Computed values

r²SCAN, harmonic gives F7 Hg1 Na3 [P1] an upper-to-lower edge frequency ratio of the lowest phonon band gap (r2SCAN, 1 if no gap) of 1.03, a DFT-r2SCAN zero point energy of 39.5 meV atom⁻¹, a lattice vibrational entropy (r2SCAN, T = 298 K) of 341 J/(mol K) and a harmonic ρc_v(298 K) from r2SCAN of 2.168 MJ/(m³·K).

DFT (r2SCAN) gives ordered Ba$_{0.5}$Ca$_{1.5}$Ge [Pmc2$_{1}$] a C$_{V}$ at 50 K of 31.8 J/(mol K), a C$_{V}$ at 100 K of 56.4 J/(mol K), a C$_{V}$ at 200 K of 69.3 J/(mol K), a C$_{V}$ at 298 K of 72.3 J/(mol K), a C$_{V}$ at 600 K of 74.1 J/(mol K) and a C$_{V}$ at 1000 K of 74.7 J/(mol K).